(001) YScSi surface (I4/mmm), 7.6 Å film by PBEsol => calculated E_g 0.00 eV
Ba₂As (R-3m) by r2SCAN+rVV10 => calculated E_g 0.00 eV
YMoN₂ (Pnma) by HSE06 => calculated E_g 0.00 eV
ScHf₅Pd₁₆Si₇ (I4mm) by r²SCAN => calculated E_g 0.00 eV